Computed values

| formula | symmetry | functional | density of states at the Fermi energy [per eV per atom] |
|---|---|---|---|
| tetragonal Zr₄InGe₇ | I4̄m2 | DFT-r2SCAN | 0.23 |